Q: What does r²SCAN give for NbMoN2 [P-6m2]?
A: The unit-cell volume (Z = 1) is 41.85 Å³ and the volume per atom is 10.46 Å³.

Task: estimate the GGA-PBEsol result for Bi₃AsTe₃ [#11].
Answer: cell volume V (Z = 2) 456.3 Å³ and volume per atom 32.59 Å³

Q: What does GGA-PBE give for GePb₂O₆ [#21]?
A: The unit cell volume (18 atoms) is 408.4 Å³.

Q: What does r²SCAN+rVV10 give for CuTiS2 [P63/mmc]?
A: The conventional cell volume (8 atoms) is 122.2 Å³.

Q: What does GGA-PBE give for Pb2InNbO6 [Amm2]?
A: The unit cell volume is 302.5 Å³, the number of atoms in the cell is 20 and the volume per atom is 15.12 Å³.

Q: What does r²SCAN+SOC give for SrAuSb [Amm2]?
A: The volume of the conventional unit cell is 171.0 Å³, the number of atoms in the cell is 6 and the volume per atom is 28.50 Å³.

Task: estimate the GGA-PBEsol result for SnGeF₄ [#20].
Answer: conventional cell volume 399.2 Å³ and number of formula units Z 4

Task: estimate the HSEsol result for LaNi2As2 [I4/mmm].
Answer: volume of the conventional unit cell (10 atoms) 164.4 Å³

Q: What does r²SCAN give for Rb₄YNp₃O₁₂ [#229]?
A: The unit cell volume (Z = 2) is 635.6 Å³ and the volume per atom is 15.89 Å³.

Q: What does PET-MAD-S 1.6 (machine-learned potential) give for BeZnSeTe [#25]?
A: The unit-cell volume (4 atoms) is 90.50 Å³ and the volume per atom is 22.63 Å³.

Task: estimate the MACE-MPA-0 (machine-learned potential) result for SrN [C2/m].
Answer: volume of the conventional unit cell 356.6 Å³, number of atoms in the cell 16 and volume per atom 22.29 Å³

Task: estimate the r²SCAN+rVV10 result for In₂SeS₅ [#1].
Answer: unit cell volume 215.8 Å³, number of formula units Z 1 and volume per atom 26.98 Å³